At the LDA level, CdHg4S2Se3 in Imm2 (remark: doubtful: it includes the strain energy of another functional's geometry) shows an E_f of -0.28 eV atom⁻¹.